Task: estimate the r2SCAN result for K2IrCl5·H2O [No. 62].
Answer: elastic stiffness constant C11 31.2 GPa, elastic stiffness constant C12 13.3 GPa, elastic stiffness constant C13 11.2 GPa, elastic stiffness constant C22 28.3 GPa, elastic stiffness constant C23 16.9 GPa and elastic stiffness constant C33 21.2 GPa

Q: What does r2SCAN+rVV10 give for Sr2Zn2Sb3 [No. 12]?
A: The elastic stiffness constant C44 is 35.2 GPa, the elastic stiffness constant C55 is 29.1 GPa, the elastic stiffness constant C66 is 20.6 GPa, the elastic stiffness constant C15 is -7.2 GPa, the elastic stiffness constant C25 is 3.4 GPa and the elastic stiffness constant C35 is -4.8 GPa.

Task: estimate the r2SCAN+rVV10 result for C13H14O3 [No. 2].
Answer: elastic stiffness constant C24 0.2 GPa, elastic stiffness constant C25 -1.0 GPa, elastic stiffness constant C26 1.5 GPa, elastic stiffness constant C34 -0.7 GPa, elastic stiffness constant C35 0.3 GPa and elastic stiffness constant C36 -1.1 GPa

Task: estimate the r2SCAN result for La2Ag3Zn4Ga [P-4m2].
Answer: elastic stiffness constant C11 97.9 GPa, elastic stiffness constant C12 58.0 GPa, elastic stiffness constant C13 73.0 GPa, elastic stiffness constant C33 84.6 GPa, elastic stiffness constant C44 18.8 GPa and elastic stiffness constant C66 4.9 GPa

Q: What does r2SCAN give for MnNiAs6 [No. 12]?
A: The elastic stiffness constant C44 is 55.1 GPa, the elastic stiffness constant C55 is 69.9 GPa, the elastic stiffness constant C66 is 54.2 GPa, the elastic stiffness constant C15 is -4.1 GPa, the elastic stiffness constant C25 is 2.6 GPa and the elastic stiffness constant C35 is 8.2 GPa.

Task: estimate the r2SCAN result for Rb2KInF6 [No. 14].
Answer: elastic stiffness constant C44 13.1 GPa, elastic stiffness constant C55 11.3 GPa, elastic stiffness constant C66 19.6 GPa, elastic stiffness constant C15 -1.1 GPa, elastic stiffness constant C25 1.9 GPa and elastic stiffness constant C35 -2.4 GPa

Q: What does r2SCAN give for CuPt-ordered Ga2AsP?
A: The elastic stiffness constant C11 is 158 GPa, the elastic stiffness constant C12 is 45.0 GPa, the elastic stiffness constant C13 is 35.3 GPa, the elastic stiffness constant C33 is 169 GPa, the elastic stiffness constant C44 is 46.6 GPa and the elastic stiffness constant C14 is -13.7 GPa.

Q: What does r2SCAN+rVV10 give for C12H14FeN4O6 [No. 2]?
A: The elastic stiffness constant C24 is 2.1 GPa, the elastic stiffness constant C25 is -3.6 GPa, the elastic stiffness constant C26 is -3.6 GPa, the elastic stiffness constant C34 is -0.6 GPa, the elastic stiffness constant C35 is -14.5 GPa and the elastic stiffness constant C36 is -5.8 GPa.